| formula | space group | system | measured | functional | remark | result |
|---|---|---|---|---|---|---|
| WCrSi3C5 | P3m1, no. 156 | - | - | PBEsol+DMFT | - | Sommerfeld constant 48.36 mJ/(mol K²) |
| amorphous Co59Ta20Fe15B6 | - | - | - | DFT-r2SCAN | a learned potential made the glass | vibrational entropy at 300 K 3.68 k_B per atom; zero-point energy (ZPE) 37.5 meV/atom |
| Zr3TiAs4 | P3m1, no. 156 | - | - | DFT-r2SCAN | - | E_above_hull 7 meV/atom; cohesive energy per atom 5.41 eV/atom; N(EF) 0.38 per eV per atom; bare electronic specific heat coefficient γ 7.12 mJ/(mol K²); crystal density 6.55 g/cm^3 |
| WRu4Co3 | Cmm2 | at 1.5 GPa | - | PBEsol+DMFT | - | Sommerfeld constant 33.760 mJ/(mol K²) |
| La2PdPt4Ge3 | P-4m2 | - | - | DFT-r2SCAN | - | E_above_hull 53 meV/atom; cohesive energy per atom 5.59 eV/atom; N(EF) 0.57 per eV per atom; bare electronic specific heat coefficient γ 13.4 mJ/(mol K²); crystal density 11.72 g/cm^3; formation energy per atom including spin-orbit coupling -0.933 eV/atom |
| ZnNiP2O7 | P-1 | - | - | r²SCAN+U | - | constant-volume heat capacity at 50 K 23 J/(mol K); constant-volume heat capacity at 100 K 70 J/(mol K); constant-volume heat capacity at 200 K 139 J/(mol K); constant-volume heat capacity at 298 K 179 J/(mol K); constant-volume heat capacity at 600 K 236 J/(mol K); constant-volume heat capacity at 1000 K 258 J/(mol K) |
| Y2RhPd | Fm-3m | - | - | PBEsol+DMFT | - | Sommerfeld constant 4.964 mJ/(mol K²) |
| CdTe | Pa-3, no. 205 | element: Te | CdTe (cubic, F-43m): heat capacity 50.4 J/(mol K) | r²SCAN+rVV10, harmonic, at constant volume | - | constant-volume heat capacity at 298 K (r2SCAN, harmonic approximation) 48.8 J/(mol K) |
| Cs2CoS2 | Ibam | - | - | r²SCAN+rVV10 | - | vibrational contribution to the entropy at 50 K 41.5 J/(mol K); vibrational contribution to the entropy at 100 K 92.0 J/(mol K); vibrational contribution to the entropy at 200 K 163.0 J/(mol K); vibrational contribution to the entropy at 298 K 209.0 J/(mol K); vibrational contribution to the entropy at 600 K 294.0 J/(mol K); vibrational contribution to the entropy at 1000 K 357.0 J/(mol K) |
| Ca2NiPtO6 | P21/c | - | - | r²SCAN+U | - | constant-volume heat capacity at 50 K 27 J/(mol K); constant-volume heat capacity at 100 K 83 J/(mol K); constant-volume heat capacity at 200 K 163 J/(mol K); constant-volume heat capacity at 298 K 200 J/(mol K); constant-volume heat capacity at 600 K 235 J/(mol K); constant-volume heat capacity at 1000 K 244 J/(mol K) |
| Sr2IrPt3As4 | P-4m2, no. 115 | - | - | DFT-r2SCAN | - | E_above_hull 130 meV/atom; cohesive energy per atom 4.69 eV/atom; N(EF) 0.66 per eV per atom; bare electronic specific heat coefficient γ 15.5 mJ/(mol K²); crystal density 10.55 g/cm^3; formation energy per atom including spin-orbit coupling -0.750 eV/atom |
| Pr6Fe13Tl | I4/mcm | - | - | DFT-r2SCAN | - | E_above_hull 27 meV/atom; N(EF) 0.76 per eV per atom; bare electronic specific heat coefficient γ 35.6 mJ/(mol K²); crystal density 7.43 g/cm^3; total magnetization excluding 4f moments 29.86 μB per formula unit; formation energy per atom including spin-orbit coupling -0.036 eV/atom |
| Ti6Fe5 | Immm, no. 71 | - | - | DFT-r2SCAN | - | E_above_hull 109 meV/atom; cohesive energy per atom 4.77 eV/atom; N(EF) 0.40 per eV per atom; bare electronic specific heat coefficient γ 10.3 mJ/(mol K²); crystal density 6.32 g/cm^3 |
| RuPtCuAl | Pmmm, no. 47 | - | - | PBEsol+DMFT | - | Sommerfeld constant 9.800 mJ/(mol K²) |
| WMoGe4 | - | (110) film, about 9 Å thick | - | PBEsol+DMFT | - | Sommerfeld constant 8.274 mJ/(mol K²) |
| YRh2Sb2 | P4/nmm, no. 129 | - | - | DFT-r2SCAN | - | E_above_hull 94 meV/atom; cohesive energy per atom 4.81 eV/atom; N(EF) 0.49 per eV per atom; bare electronic specific heat coefficient γ 5.75 mJ/(mol K²); crystal density 8.58 g/cm^3; formation energy per atom including spin-orbit coupling -0.790 eV/atom |